When a (001) slab of orthorhombic Mg₂Rh intermetallic (Cmcm) (13.4 Å thick) is calculated with WC, the work function φ is 3.03 eV.
When orthorhombic Fe₃Pd₂Pt intermetallic (Cmmm) is calculated with r2SCAN meta-GGA, the μ0M is 1.50 T and the DOS spin polarization at EF is -60 %.
When rhombohedral KAlC₂O₆ (R3̄) is calculated with r2SCAN meta-GGA, the phonon cut-off frequency ν_max is 1606 cm^-1, the highest longitudinal-optic mode frequency at the Brillouin zone centre is 1606 cm^-1, the average phonon frequency is 591 cm^-1, the Debye characteristic temperature from the first moment of the phonon spectrum is 1134 K, the maximum phonon gap is 277 cm^-1 and the zero-point energy is 109.9 meV atom⁻¹.
When trigonal potassium lead vanadium chloride KPbVCl₆ (P312) is calculated with r²SCAN+U+rVV10, the potassium electric field gradient (Vzz) is -0.186 ×10²¹ V/m², the K-site field-gradient asymmetry parameter is 0.00, the magnitude of the K quadrupole coupling constant is 0.270 MHz, the highest K NQR frequency is 0.135 MHz, the lead electric field gradient (Vzz) is 10.3 ×10²¹ V/m² and the Pb-site field-gradient asymmetry parameter is 0.00.